With PBEsol, at 300 K with vibrations, we obtain for Lu3Au3Sb4 [I-43d] a V(300 K) from PBEsol including phonons of 23.11 Å³/atom.